Computed values

crystal  space group  case  theory  volume [Å³/atom]
GaInSb$_{2}$Te$_{6}$  Imm2, #44  -  SevenNet-l3i5 (machine-learned potential)  31.2
Ta$_{8}$Hg  I4/mmm, #139  -  r2SCAN meta-GGA  18.3
V4Cr4Mo  Cm  -  SevenNet-l3i5 (machine-learned potential)  12.7
Zr$_{3}$TiO$_{8}$  P$\bar{4}$3m, #215  +1.2% (001) biaxial strain  DFT (PBEsol)  10.9